formula; symmetry; functional; avg. Bader vol. (Cr) [Å3]; avg. Bader vol. (Ir) [Å3]; avg. Bader vol. (B) [Å3]
Cr2Ir3B5; Imm2; DFT (r2SCAN); 8.7; 16.2; 6.8